Simulation summary

According to r²SCAN, cubic Ba2FeH6 (Fm-3m, #225) has a formation enthalpy of -0.54 eV atom⁻¹.